PBE gives Ge4S7Se (space group R3m) a volume of the conventional unit cell (hexagonal axes) of 741.5 Å³ and a number of atoms in the cell of 36.